r2SCAN predicts that CaAu₂GeS₄ (No. 23) (remark: signs depend on the cell's orientation) has a second-harmonic coefficient (d14) of -8.75 pm/V. r2SCAN gives CoPt₉Ga₂ intermetallic (No. 123) a resistivity times mean free path along worst axis of 13.2 ×10⁻¹⁶ Ω m² and a spin polarisation of current of 7 %. r2SCAN gives ZrCu₂As₂ (zirconium copper arsenide) (No. 164) an absorption of a small sphere in water (400 to 700 nm) of 11 μm²/μm³ and an absorption of a small sphere in water (700 to 1350 nm) of 5.5 μm²/μm³. PBEsol predicts that Ge₃Pb₂C₃ (No. 42) (remark: without LO-TO splitting) has a highest zone-center phonon of 615 cm⁻¹. r2SCAN predicts that the Zr 3d core level of rock-salt ZrN (Fm-3m) (reference: zirconium, in space group 194) has a binding energy from the Fermi level of 179.77 eV, a binding energy shift of 0.97 eV, an initial state part of the shift of 0.84 eV and a screening part of the shift of 0.12 eV. r2SCAN predicts that Pd4Cu7Ag (P-1) has a calculated band gap of 0.00 eV. r2SCAN gives the (113̄) surface plane of double perovskite Sr₂MnTeO₆ (No. 14) a surface ionization energy of 5.28 eV. r2SCAN+rVV10 gives PNTe (No. 2) an energy above competing phases of 98 meV/atom and a cohesive energy of 3.77 eV/atom. r2SCAN+rVV10 gives HfGeTe₄ (No. 36) (T = 600 K) a cubic forces at classical thermal displacements percent of harmonic of 26, a four phonon percent of heat carrying phonons scattering of 8 and a tunnelling percent of conductivity of 5. r2SCAN predicts that CsPO2Cl2 (Pnma) has a field gradient Vzz (Cs) of 3.28 ×10²¹ V/m², a field gradient's asymmetry (Cs) of 0.23, a quadrupole coupling size (Cs) of 0.272 MHz, a highest NQR line (Cs) of 0.058 MHz, a field gradient Vzz (P) of -10.4 ×10²¹ V/m² and a field gradient's asymmetry (P) of 0.38. r2SCAN predicts that the (001) surface of spinel Cu2GeO4 (I41/amd) (ending in half a plane of Cu over 2 O, from the bulk band edges) has a surface ionization energy of 8.55 eV. r2SCAN+U predicts that RbIn₂NpI₆ (rubidium indium neptunium iodide) (No. 146) has an other spins edge below the valence band top of 0.09 eV and an other spins edge above the conduction band bottom of 0.74 eV. r2SCAN predicts that Mg2LiY (P4/mmm) (4 + 4 superlattice) has a calculated band gap of 0.00 eV. r2SCAN gives Sc₄C₂SeS (No. 187) a nearest neighbours (Sc–C) of 2.34 Å, a nearest neighbours (Sc–S) of 2.67 Å and a nearest neighbours (Sc–Se) of 2.75 Å. r2SCAN+rVV10 with HSE06 band edges gives Br(Se) in germanium diselenide (No. 43) (Wyckoff position 16b at (0.09, 0.23, 0.09)) a transition level above valence band (+1/0) of 1.30 eV, a transition level below conduction band (+1/0) of 1.18 eV, a transition level above valence band (0/-1) of 1.49 eV and a transition level below conduction band (0/-1) of 1.00 eV. r2SCAN+SOC predicts that electron carriers in HgZnS₂ (mercury zinc sulfide) (No. 122) has a Seebeck coefficient at 600 K (doping 1e+18 per cm³) of -318 μV/K, a Seebeck coefficient at 600 K (doping 1e+19 per cm³) of -144 μV/K and a Seebeck coefficient at 600 K (doping 1e+20 per cm³) of -47 μV/K.